| Crystal | Symmetry | Case | Functional | Remark | Result |
|---|---|---|---|---|---|
| Si2N2O | Cmc21 | vacancy of O next to a vacancy of Si | PBE0 | - | transition level ε(0/1-) measured from the VBM 2.70 eV; transition level ε(1-/2-) measured from the VBM 3.51 eV |
| calcium magnesium nitride | P-3m1 | Ca vacancy (V_{Ca}) | r²SCAN with HSE06 band edges | further charges may be stable | transition level ε(1-/2-) measured from the VBM 0.71 eV; transition level ε(1-/2-) measured down from the CBM 2.54 eV |
| glassy Sc₄₀O₆₀ | - | O vacancy (V_{O}), mean value for the sites sampled | HSE06 | this method failed its lab check; a learned potential made the glass | transition level ε(2+/1+) measured from the VBM 4.23 eV; transition level ε(2+/1+) measured down from the CBM 1.25 eV; transition level ε(1+/0) measured from the VBM 4.34 eV; transition level ε(1+/0) measured down from the CBM 1.15 eV; transition level ε(0/1-) measured from the VBM 5.03 eV; transition level ε(0/1-) measured down from the CBM 0.45 eV |
| ZnWN₂ | P6₃/mmc | Nb replacing W (Nb_{W}) | HSE06 | - | transition level ε(0/1-) measured from the VBM 0.01 eV; transition level ε(0/1-) measured down from the CBM 0.95 eV |
| germylpotassium | P2₁/m | Ga replacing Ge (Ga_{Ge}) | r²SCAN with HSE06 band edges | further charges may be stable | transition level ε(1+/1-) measured from the VBM 1.93 eV; transition level ε(1+/1-) measured down from the CBM 1.18 eV |
| glassy Al₄₀O₆₀ | - | electrons trapped by the film itself, mean value for the sites sampled | r2SCAN | the same calculation in HSE06 failed its lab check; a learned potential made the glass | transition level ε(0/1-) measured from the VBM 4.84 eV; transition level ε(1-/2-) measured from the VBM 4.18 eV; transition level ε(0/2-) measured from the VBM 4.51 eV |
| HoCuS₂ | Pnma | S vacancy (V_{S}), on the 4c site with fractional coordinates (0.3, 0.25, 0.26) | r²SCAN with HSE06 band edges | further charges may be stable; 4f levels left out | transition level ε(2+/0) measured from the VBM 1.26 eV; transition level ε(2+/0) measured down from the CBM 1.37 eV |
| rutile ZnF2 | P42/mnm | interstitial F | HSE06 | - | transition level ε(0/1-) measured from the VBM 1.75 eV; transition level ε(0/1-) measured down from the CBM 4.40 eV |
| Cd3BeSe4 | P-43m | Be vacancy | r²SCAN+rVV10 with HSE06 band edges | - | transition level ε(1-/2-) measured from the VBM 0.94 eV; transition level ε(1-/2-) measured down from the CBM 1.19 eV |
| hafnium zirconate | Pc | Si replacing Hf next to Al replacing Zr (Si_{Hf}–Al_{Zr}), ordered alloy | PBE0 | the host may rearrange around Al_Zr–Si_Hf(+1) | transition level ε(1+/0) measured from the VBM 1.33 eV |
| ZnAl₂GeN₄ | I-42m | Ga replacing Ge (Ga_{Ge}) | HSE06 | further charges may be stable | transition level ε(1+/0) measured from the VBM 0.09 eV; transition level ε(1+/0) measured down from the CBM 4.13 eV; transition level ε(0/1-) measured from the VBM 0.70 eV; transition level ε(0/1-) measured down from the CBM 3.53 eV |
| gahnite (zinc aluminate) | - | native Al interstitial (Alᵢ) | r²SCAN with HSE06 band edges | - | transition level ε(1+/0) measured from the VBM 5.92 eV; transition level ε(1+/0) measured down from the CBM 0.07 eV |
| HgCd₃Cl₈ | R-3m | native Cd interstitial (Cdᵢ) | HSE06 | further charges may be stable | transition level ε(2+/1+) measured from the VBM 2.89 eV; transition level ε(2+/1+) measured down from the CBM 0.89 eV; transition level ε(1+/0) measured from the VBM 3.29 eV; transition level ε(1+/0) measured down from the CBM 0.49 eV |
| AgIn₂PSe₂ | I-4m2 | In vacancy (V_{In}) | r²SCAN+rVV10 with HSE06 band edges | further charges may be stable | transition level ε(1+/1-) measured from the VBM 0.39 eV; transition level ε(1+/1-) measured down from the CBM 0.46 eV |
| tribarium silicate | I4/mcm | Cl replacing O (Cl_{O}), on the 4c site with fractional coordinates (0, 0, 0) | DD-RSH-CAM | further charges may be stable | transition level ε(1+/0) measured from the VBM 5.90 eV; transition level ε(1+/0) measured down from the CBM 0.62 eV |
| zinc blende ZnSe | - | Se vacancy next to a Se vacancy (V_{Se}–V_{Se}) | HSE06 | - | transition level ε(4+/2+) measured from the VBM 0.44 eV; transition level ε(4+/2+) measured down from the CBM 1.98 eV; transition level ε(2+/0) measured from the VBM 1.41 eV; transition level ε(2+/0) measured down from the CBM 1.01 eV |
| hexagonal lanthanum sesquioxide | P-3m1 | H interstitial defect next to a La vacancy (Hᵢ–V_{La}) | HSE06 | the host may rearrange around v_La–H_i(0) | transition level ε(0/2-) measured from the VBM 1.44 eV; transition level ε(0/2-) measured down from the CBM 3.87 eV |
| silver tantalate | R-3c | O vacancy (V_{O}) | DD-RSH-CAM | further charges may be stable | transition level ε(2+/0) measured from the VBM 3.33 eV; transition level ε(2+/0) measured down from the CBM 0.92 eV |
| La2MgPtO6 | P21/c | Pt on La's site | HSE06 | - | transition level ε(2-/3-) measured from the VBM 3.13 eV; transition level ε(2-/3-) measured down from the CBM 0.77 eV |
| dimagnesium silicate | Cmc2₁ | native Si interstitial (Siᵢ) | DD-RSH-CAM | further charges may be stable | transition level ε(4+/2+) measured from the VBM 4.03 eV; transition level ε(4+/2+) measured down from the CBM 4.67 eV; transition level ε(2+/0) measured from the VBM 6.17 eV; transition level ε(2+/0) measured down from the CBM 2.54 eV |
| Mg₆GeO₈ | Fm-3m | H interstitial defect (Hᵢ) | r²SCAN with HSE06 band edges | further charges may be stable | transition level ε(1+/1-) measured from the VBM 5.18 eV; transition level ε(1+/1-) measured down from the CBM 1.00 eV |
| BaAu₂O₄ | I4₁/a | Au on the Ba site (Au_{Ba}) | r²SCAN with HSE06 band edges | further charges may be stable | transition level ε(0/1-) measured from the VBM 1.56 eV; transition level ε(0/1-) measured down from the CBM 1.54 eV |
| Sr2GaAlSe5 | Cmc21 | Ga on Sr's site, site 4a at 0 0.12 0.38 | HSE06 | further charges may be stable | transition level ε(1+/1-) measured from the VBM 1.10 eV; transition level ε(1+/1-) measured down from the CBM 1.17 eV |
| β-Ga2O3 | C2/m | Ca on Ga's site | PBE0 | - | transition level ε(1+/0) measured from the VBM 0.83 eV; transition level ε(0/1-) measured from the VBM 1.15 eV |